Calculated properties

Calculations on tetragonal CaIrSn [P4/nmm] (at 1.5 gigapascals) with r2SCAN meta-GGA yield a lowest zone-center optical phonon frequency (negative if imaginary) of 89.11 cm-1.
With r²SCAN+rVV10, we obtain for orthorhombic GeTe [Pnma] a root-mean-square displacement of Ge along one axis at 0 K of 0.051 angstrom and a root-mean-square displacement of Te along one axis at 0 K of 0.043 angstrom.